Calculated properties

Fe3Pd4Au [Pmma, No. 51] was studied in r2SCAN, where its cell volume V (Z = 2) equals 230.6 Å³.